| compound | space group | system | theory | remark | specific surface energy [J/m²] |
|---|---|---|---|---|---|
| rock-salt HoSe (110) surface | No. 225 | HoSe-terminated, with HoSe beneath | DFT-r2SCAN | - | 1.0 |
| tetragonal Ta₃B₂ (101) surface | No. 127 | slab thickness = 5.8 Å | DFT-HSE06 | doubtful: it includes the strain energy of another functional's geometry | 4.0 |
| perovskite IrSrO₃ (001) surface | No. 62 | slab thickness = 5.5 Å | DFT-r2SCAN | - | 1.2 |
| orthorhombic Nb₁₉Ge₅ (010) surface | No. 47 | - | DFT-r2SCAN | - | 2.2 |
| LiCuIn4 | I422 | (332) surface | DFT-r2SCAN | - | 0.5 |
| Nb3In | P4/mmm | (110) surface, 7.2 Å film | MACE-MPA-0 (machine-learned potential) | - | 1.6 |
| rhombohedral GaKGeAs₂ (01-12) surface | No. 160 | - | r2SCAN+rVV10 | may be polar | 0.6 |
| Sr3Ge2O7 | P21/c | (10-1) surface | r2SCAN+rVV10 | - | 1.0 |
| BaAg4Zn | P-6m2 | (20-21) surface | DFT-r2SCAN | - | 0.8 |
| BaSnS | P4/nmm | (001) surface | r2SCAN+rVV10 | - | 0.2 |
| monoclinic Ba₂GeP₂ (110) surface | No. 14 | - | r2SCAN+rVV10 | - | 0.7 |
| monoclinic ZnRh₂Y₂ (100) surface | No. 15 | slab thickness = 19.1 Å | DFT-r2SCAN | - | 1.4 |